When YMg11Ni (C2/m) is calculated with DFT-r2SCAN, the electrons outside the atoms per formula unit is 3.99. We ran DFT-r2SCAN on Ca7Pd3 (P63mc) and found that its electrons outside the atoms per formula unit is 0.10. We ran DFT-r2SCAN on Hf3Zr4 (P63/m) and found that its electrons outside the atoms per formula unit is 0.03. When Ba5Sr7Ca (C2/m) is calculated with DFT-r2SCAN, the electrons outside the atoms per formula unit is 0.08. When Y6Pd2C (P21/c) is calculated with DFT-r2SCAN, the electrons outside the atoms per formula unit is 0.45. When MgIn2Ga6 (P6/mmm) is calculated with DFT-r2SCAN, the electrons outside the atoms per formula unit is 0.05. We ran DFT-r2SCAN on CaY2Si2 (P4/mbm) and found that its electrons outside the atoms per formula unit is 0.28. We ran r2SCAN+rVV10 on Ba6Se3I2 (C2/m) and found that its electrons outside the atoms per formula unit is 0.60. We ran DFT-r2SCAN on Y5Co2Ag (I4/mcm) and found that its electrons outside the atoms per formula unit is 0.03. We ran DFT-r2SCAN on Y4ZnBi (F-43m) and found that its electrons outside the atoms per formula unit is 0.25. When Ti4CoNi (F-43m) is calculated with DFT-r2SCAN, the electrons outside the atoms per formula unit is 0.03. We ran DFT-r2SCAN on Hf3ZrN2 (P-3m1) and found that its electrons outside the atoms per formula unit is 0.40. When Mg3Zr5 (Pmm2) is calculated with DFT-r2SCAN, the electrons outside the atoms per formula unit is 0.10. When HoMgSn (I4/mmm) is calculated with DFT-r2SCAN, the electrons outside the atoms per formula unit is 0.05.